Simulation summary

When orthorhombic copper zinc silicon selenide is calculated with r²SCAN, the electron Frohlich coupling is 0.212, the electron polaron binding is 6.2 meV, the electron polaron mass is 0.14 m_e, the hole Frohlich coupling is 0.460, the hole polaron binding is 14 meV and the mean longitudinal polar phonon is 29 meV.

When rock-salt PbTe in Fm-3m is calculated with r²SCAN+rVV10 and r²SCAN, the electron Frohlich coupling is 0.472, the electron polaron binding is 7.0 meV, the electron polaron mass is 0.16 m_e, the hole Frohlich coupling is 0.432, the hole polaron binding is 6.4 meV and the hole polaron mass is 0.13 m_e.

When orthorhombic BaYAgS3 in Cmcm is calculated with r²SCAN, the electron Frohlich coupling is 2.03, the electron polaron binding is 63 meV, the electron polaron mass is 1.1 m_e, the hole Frohlich coupling is 2.08, the hole polaron binding is 65 meV and the hole polaron mass is 1.1 m_e.

When orthorhombic Sr2ScAlS5 in Cmc21 is calculated with r²SCAN, the electron Frohlich coupling is 2.10, the electron polaron binding is 74 meV, the electron polaron mass is 1.0 m_e, the hole Frohlich coupling is 2.78 and the hole polaron binding is 100 meV.

We ran r²SCAN on pseudobrookite-type magnesium dititanate and found that its electron Frohlich coupling is 3.51, its electron polaron binding is 324 meV, its hole Frohlich coupling is 2.80, its hole polaron binding is 261 meV and its mean longitudinal polar phonon is 88 meV.

We ran r²SCAN on monoclinic Mg3Al2N4 in C2/c and found that its electron Frohlich coupling is 1.17, its electron polaron binding is 88 meV, its electron polaron mass is 0.37 m_e and its mean longitudinal polar phonon is 74 meV.

When 2H-WS2 in P63/mmc is calculated with r²SCAN+rVV10 and r²SCAN, the electron Frohlich coupling is 0.002, the electron polaron binding is 0.094 meV, the electron polaron mass is 0.61 m_e, the hole Frohlich coupling is 0.002, the hole polaron binding is 0.10 meV and the hole polaron mass is 0.69 m_e.

When monoclinic PrCuS2 in P21/c is calculated with r²SCAN, the electron Frohlich coupling is 0.888, the electron polaron binding is 28 meV, the electron polaron mass is 0.52 m_e, the hole Frohlich coupling is 1.06, the hole polaron binding is 34 meV and the hole polaron mass is 0.71 m_e.

When monoclinic ordered Mg0.75Zn0.25O in Cm is calculated with r²SCAN, the electron Frohlich coupling is 1.25, the electron polaron binding is 104 meV, the electron polaron mass is 0.42 m_e, the hole Frohlich coupling is 4.10 and the hole polaron binding is 355 meV.

When stannite CuZn2InSe4 is calculated with r²SCAN, the electron Frohlich coupling is 0.218, the electron polaron binding is 6.0 meV, the electron polaron mass is 0.091 m_e, the hole Frohlich coupling is 0.583 and the hole polaron binding is 16 meV.

When tetragonal Tb2O2Te (terbium oxide telluride) in I4/mmm is calculated with r²SCAN, the electron Frohlich coupling is 4.24, the electron polaron binding is 150 meV, the electron polaron mass is 9.3 m_e, the hole Frohlich coupling is 2.05, the hole polaron binding is 69 meV and the hole polaron mass is 0.87 m_e.

When triclinic BaZnP2O7 (barium zinc diphosphate) in P-1 is calculated with r²SCAN, the electron Frohlich coupling is 3.24, the electron polaron binding is 156 meV, the electron polaron mass is 1.1 m_e, the hole Frohlich coupling is 11.5 and the mean longitudinal polar phonon is 46 meV.

When monoclinic CoAsO4 in C2/m is calculated with r²SCAN+U+rVV10 and r²SCAN+U, the electron Frohlich coupling is 1.66, the electron polaron binding is 120 meV, the hole Frohlich coupling is 2.82, the hole polaron binding is 214 meV and the mean longitudinal polar phonon is 72 meV.

When HfNiGe in F-43m is calculated with r²SCAN, the electron Frohlich coupling is 0.202, the electron polaron binding is 6.8 meV, the electron polaron mass is 0.69 m_e, the hole Frohlich coupling is 0.217 and the hole polaron binding is 7.3 meV.

We ran r²SCAN on monoclinic Li3TaO4 (trilithium tantalate) in P2/c and found that its electron Frohlich coupling is 6.19, its hole Frohlich coupling is 5.72 and its mean longitudinal polar phonon is 81 meV.

We ran r²SCAN on α-NaFeO2-type SrHfN2 in R-3m and found that its electron Frohlich coupling is 0.888, its electron polaron binding is 58 meV, its electron polaron mass is 0.34 m_e, its hole Frohlich coupling is 1.13, its hole polaron binding is 74 meV and its hole polaron mass is 0.65 m_e.

We ran r²SCAN on cubic SrY2O4 (strontium yttrate) in Fd-3m and found that its electron Frohlich coupling is 2.08, its electron polaron binding is 141 meV, its electron polaron mass is 0.70 m_e, its hole Frohlich coupling is 4.03, its hole polaron binding is 282 meV and its hole polaron mass is 4.6 m_e.

We ran r²SCAN on orthorhombic BaZn2O3 in Immm and found that its electron Frohlich coupling is 1.70, its electron polaron binding is 95 meV, its electron polaron mass is 0.45 m_e, its hole Frohlich coupling is 3.56 and its hole polaron binding is 202 meV.

We ran r²SCAN on AlVO4 in P2/c and found that its electron Frohlich coupling is 2.62, its electron polaron binding is 246 meV, its hole Frohlich coupling is 1.88 and its hole polaron binding is 175 meV.

When CaAl2Si2O8 in P21 is calculated with r²SCAN, the electron Frohlich coupling is 2.53, the electron polaron binding is 176 meV, the electron polaron mass is 0.85 m_e, the hole Frohlich coupling is 8.21 and the mean longitudinal polar phonon is 67 meV.

We ran r²SCAN on orthorhombic KNOF2 in Pnma and found that its electron Frohlich coupling is 12.6 and its mean longitudinal polar phonon is 43 meV.

When half-Heusler ZrPdSn is calculated with r²SCAN, the electron Frohlich coupling is 0.179, the electron polaron binding is 4.8 meV, the electron polaron mass is 0.59 m_e, the hole Frohlich coupling is 0.214, the hole polaron binding is 5.7 meV and the hole polaron mass is 0.90 m_e.

We ran r²SCAN on monoclinic PbGe(PO4)2 in C2/c and found that its electron Frohlich coupling is 4.04, its electron polaron binding is 169 meV, its electron polaron mass is 1.4 m_e, its hole Frohlich coupling is 7.79 and its mean longitudinal polar phonon is 40 meV.

We ran r²SCAN on BaNiC2 in Amm2 and found that its electron Frohlich coupling is 0.879, its electron polaron binding is 22 meV, its electron polaron mass is 1.3 m_e, its hole Frohlich coupling is 1.21, its hole polaron binding is 30 meV and its hole polaron mass is 2.2 m_e.